{"formula": "scheelite-type thorium germanate", "xc": "DFT (r2SCAN)", "energy above hull [meV/atom]": 0.0, "cohesive energy [eV/atom]": 6.54, "density [g/cm³]": 7.99, "formation energy with spin-orbit coupling [eV/atom]": -3.015, "expt.": "density = 7.98 g/cm³ (scheelite (α), directly measured density)"}
{"formula": "TlPbAs3S6", "sg": "Fdd2", "xc": "DFT (r2SCAN)", "energy above hull [meV/atom]": 0.0, "cohesive energy [eV/atom]": 3.17, "density [g/cm³]": 4.88, "formation energy with spin-orbit coupling [eV/atom]": -0.291, "expt.": "density = 5.13 g/cm³ (edenharterite, calculated from X-ray cell)"}